Formula	Symmetry	System	Functional	Remark	Result
ScS	P63/mmc, No. 194	(0001) surface plane, terminated by a half-occupied layer of S over Sc	r2SCAN	-	half the trace of the surface stress tensor (tensile positive) 0.9 N/m
YPSe3S	P-1, No. 2	T = 600 K	r2SCAN+rVV10	-	frequency ω at which the normalized cumulative κL reaches 50% 31 cm-1; frequency ω at which the normalized cumulative κL reaches 90% 102 cm-1
Sr4CaTa3O12	Im-3m	-	r2SCAN	-	N(EF) 0.25 per eV per atom
ordered ZnSiSb0.5As1.5	C2, No. 5	Si_Sb	a hydrogen-like model (on r2SCAN's band mass)	a hydrogen-like estimate	acceptor level above the VBM 0.02 eV; depth ΔE of the deepest defect level from the closer of Ec and Ev 0.02 eV